With r²SCAN, we obtain for Ba₂LuPO₆ in Fm-3m ((001)-plane biaxial strain: +0.8%) (remark: without LO-TO splitting) a highest Γ-point phonon frequency of 745 cm-1.

With r²SCAN, we obtain for ordered Zr₀.₂₅Ti₀.₇₅N in Cmmm (remark: without LO-TO splitting) a highest Γ-point phonon frequency of 617 cm-1.

With HSE06, we obtain for CsSn4Bi3 in P4/mmm (remark: without LO-TO splitting) a highest Γ-point phonon frequency of 144 cm-1.

Calculations on AgCuAl₂S₄ in I-4 with GGA-PBEsol (remark: without LO-TO splitting) yield a highest Γ-point phonon frequency of 446 cm-1.